Calculated properties

compound  symmetry  system  functional  result
half-Heusler HfRhSb  F-43m  -  r2SCAN meta-GGA  vibrational free energy (50 K) 28 meV/atom; vibrational free energy (100 K) 24 meV/atom; vibrational free energy (200 K) 5 meV/atom; vibrational free energy (298 K) -26 meV/atom; vibrational free energy (600 K) -164 meV/atom; vibrational free energy (1000 K) -406 meV/atom
Mg5Rh6Sb  Immm, #71  -  r2SCAN+rVV10  formation energy -0.6 eV per atom
InBi2Se4  R-3m, #166  nanosheet, 1 layer thick  rVV10  cleavage energy 0.4 J/m²
CsCoPuSe3  Cmcm, #63  -  r2SCAN+rVV10  states at the Fermi level 0.13 per eV per atom